crystal & symmetry & case & functional & remark & result \\
\hline
Al7BN8 & Cm & zirconium-for-aluminum substitution, Wyckoff 4b, (x, y, z) = (0.34, 0.24, 0.17) & HSE06 & further charges may be stable & (+/0) defect level above the top of the valence band 3.67 eV; (+/0) defect level below the bottom of the conduction band 1.39 eV; (0/−) defect level above the top of the valence band 4.13 eV; (0/−) defect level below the bottom of the conduction band 0.92 eV; (−/3−) defect level above the top of the valence band 5.03 eV; (−/3−) defect level below the bottom of the conduction band 0.02 eV \\
BaMn2P2 & I4/mmm & - & HSEsol & - & calculated lowest direct bandgap 1.22 eV \\
glassy 65.3Al2O3·34.7TiO2 & - & - & r2SCAN+rVV10 & a learned potential made the glass & average Born dynamical charge of aluminum 2.94 e; average Born dynamical charge of oxygen -2.00 e; average Born dynamical charge of titanium 4.23 e \\
ZnInAlSe4 & I-4 & conduction electrons & r2SCAN with spin–orbit coupling & - & largest ratio of power factor to scattering time at room temperature 2.6 ×10¹⁰ W/(m K² s); largest ratio of power factor to scattering time at 600 K 9.4 ×10¹⁰ W/(m K² s); largest ratio of power factor to scattering time at 900 K 19 ×10¹⁰ W/(m K² s) \\
PrRu4B4 & I41/acd & - & r²SCAN & - & resistivity × MFP, worst axis 35.4 ×10⁻¹⁶ Ω m² \\
Ni4PtCu & Cmmm & - & r²SCAN & - & unscreened plasma energy of the conduction electrons 5.56 eV; minimum unscreened ħω_p over polarizations 5.37 eV; negative of the ratio of the real to the imaginary part of the permittivity at 633 nm 0.81; solar absorptance α_s (opaque) 28 %; daylight transmittance of a 10 nm film 24 %; hyperbolic window width 0.00 eV \\
LaCuSb2O7Cl & P4/mmm & under 12 GPa pressure & PBEsol+SOC & doubtful: the average over energy may be far from the value at the Fermi level itself, and can even change the other way & average DOS within approximately ±0.4 eV of the Fermi level 0.295 states/eV per atom \\
In2BP3 & I-4m2 & [001] axis strained uniaxially by -1.5% & SOGGA & - & average volume per atom 19.8 Å³/atom \\